Lu3PtAl3Si2 (P-62m) was studied in r²SCAN, where its magnitude of the Al quadrupole coupling constant equals 5.60 MHz, its highest ν$_{NQR}$(Al) equals 1.63 MHz, its V$_{zz}$ at the Si nucleus equals -2.99 ×10²¹ V/m² and its silicon electric field gradient (EFG) asymmetry parameter equals 0.00.

LaZn$_{11}$Al (C2/m) was studied in r²SCAN, where its volume-normalized absorption cross section of a small nanosphere in water (400–700 nm) equals 8.1 μm²/μm³ and its volume-normalized absorption cross section of a small nanosphere in water (700–1350 nm) equals 2.7 μm²/μm³.

cubic cesium lead trichloride (at the r2SCAN+rVV10 geometry) was studied in HSE06, where its calculated energy band gap equals 2.68 eV.

Ti$_{4}$Co$_{7}$Ni (P2/m) was studied in r²SCAN, where its softest optical mode frequency at q = 0 (negative if unstable) equals -31.61 cm⁻¹.